- Ti2CoNiPt2Zn2 in P-4m2: r²SCAN elastic constant (C11) 297 GPa, elastic constant (C12) 90.6 GPa, elastic constant (C13) 175 GPa, elastic constant (C33) 213 GPa, elastic constant (C44) 102 GPa, elastic constant (C66) 17.5 GPa
- SrMgAu4Zn2 in R-3m: r²SCAN elastic constant (C11) 126 GPa, elastic constant (C12) 67.3 GPa, elastic constant (C13) 48.8 GPa, elastic constant (C33) 80.5 GPa, elastic constant (C44) 22.0 GPa, elastic constant (C14) -15.7 GPa
- LaZnGeO in P4/nmm: r²SCAN elastic constant (C11) 149 GPa, elastic constant (C12) 42.2 GPa, elastic constant (C13) 52.2 GPa, elastic constant (C33) 65.9 GPa, elastic constant (C44) 36.2 GPa, elastic constant (C66) 48.4 GPa
- LiTaO3 in R3m: r²SCAN elastic constant (C11) 288 GPa, elastic constant (C12) 141 GPa, elastic constant (C13) 112 GPa, elastic constant (C33) 246 GPa, elastic constant (C44) 35.7 GPa, elastic constant (C14) 8.0 GPa
- TaTe2 in Fmm2: r2SCAN+rVV10 (remark: elastically unstable) elastic constant (C11) 116 GPa, elastic constant (C12) 11.9 GPa, elastic constant (C13) 34.5 GPa, elastic constant (C22) 36.6 GPa, elastic constant (C23) 4.5 GPa, elastic constant (C33) 115 GPa
- NaTbP2S6 in P-1: r²SCAN elastic constant (C45) -0.3 GPa, elastic constant (C46) 0.2 GPa, elastic constant (C56) -3.0 GPa
- Ag5InF8 in C2/m: r²SCAN elastic constant (C46) 0.2 GPa
- CaPt8P2 in C2/m: r²SCAN elastic constant (C44) 64.0 GPa, elastic constant (C55) 61.8 GPa, elastic constant (C66) 64.2 GPa, elastic constant (C15) 3.2 GPa, elastic constant (C25) -9.5 GPa, elastic constant (C35) 17.2 GPa
- MgSi in Cmcm: r²SCAN elastic constant (C44) 3.6 GPa, elastic constant (C55) 26.9 GPa, elastic constant (C66) 20.1 GPa
- Ca4MgSi2N6 in Fddd: r²SCAN elastic constant (C44) 57.7 GPa, elastic constant (C55) 33.0 GPa, elastic constant (C66) 33.8 GPa
- Pb2(SeO4)F2 in C2/c: r²SCAN elastic constant (C46) 4.6 GPa
- ordered VFe2Ge0.5Si0.5 in P4/mmm: r²SCAN elastic constant (C11) 357 GPa, elastic constant (C12) 78.8 GPa, elastic constant (C13) 143 GPa, elastic constant (C33) 299 GPa, elastic constant (C44) 143 GPa, elastic constant (C66) 101 GPa
- SrCrO4 in I4_1/amd: r²SCAN elastic constant (C11) 126 GPa, elastic constant (C12) 16.2 GPa, elastic constant (C13) 38.8 GPa, elastic constant (C33) 180 GPa, elastic constant (C44) 26.1 GPa, elastic constant (C66) 1.9 GPa
- Sn5GeSb4 in I4/mmm: r2SCAN+rVV10 elastic constant (C11) 95.7 GPa, elastic constant (C12) 62.5 GPa, elastic constant (C13) 24.0 GPa, elastic constant (C33) 141 GPa, elastic constant (C44) 18.8 GPa, elastic constant (C66) 61.4 GPa
- Er2Al3Si2 in C2/m: r²SCAN elastic constant (C11) 202 GPa, elastic constant (C12) 54.9 GPa, elastic constant (C13) 32.0 GPa, elastic constant (C22) 179 GPa, elastic constant (C23) 68.3 GPa, elastic constant (C33) 177 GPa
- ordered Sr0.5Ca0.5SbAs in Pm: r2SCAN+rVV10 elastic constant (C46) 1.7 GPa
- Sr2Ca2In2N in I4_1/amd: r²SCAN elastic constant (C11) 89.5 GPa, elastic constant (C12) 12.7 GPa, elastic constant (C13) 25.9 GPa, elastic constant (C33) 70.3 GPa, elastic constant (C44) 36.6 GPa, elastic constant (C66) 28.5 GPa
- Ca6Pd2N in P2_1/c: r²SCAN elastic constant (C46) -0.9 GPa
- SrCa5S6 in C2/m: r²SCAN elastic constant (C11) 112 GPa, elastic constant (C12) 30.0 GPa, elastic constant (C13) 36.7 GPa, elastic constant (C22) 112 GPa, elastic constant (C23) 36.6 GPa, elastic constant (C33) 105 GPa
- Hf2GaAs3 in P-4m2: r²SCAN elastic constant (C11) 217 GPa, elastic constant (C12) 70.4 GPa, elastic constant (C13) 68.3 GPa, elastic constant (C33) 225 GPa, elastic constant (C44) 43.2 GPa, elastic constant (C66) 119 GPa
- Ga2Al in P4/mmm: r²SCAN elastic constant (C11) 68.3 GPa, elastic constant (C12) 43.5 GPa, elastic constant (C13) 63.9 GPa, elastic constant (C33) 106 GPa, elastic constant (C44) 5.0 GPa, elastic constant (C66) 9.2 GPa
- C16H8Cl2N6NiO4 in P-1: r2SCAN+rVV10 elastic constant (C44) 15.0 GPa, elastic constant (C55) 10.9 GPa, elastic constant (C66) 10.2 GPa, elastic constant (C14) 3.3 GPa, elastic constant (C15) -2.0 GPa, elastic constant (C16) -1.7 GPa
- CaNi3ZnAl in P2/m: r²SCAN elastic constant (C46) -4.6 GPa
- BaCuCoF6 in C2: r2SCAN+U elastic constant (C44) 27.8 GPa, elastic constant (C55) 31.0 GPa, elastic constant (C66) 9.0 GPa, elastic constant (C15) 11.5 GPa, elastic constant (C25) -15.8 GPa, elastic constant (C35) 4.0 GPa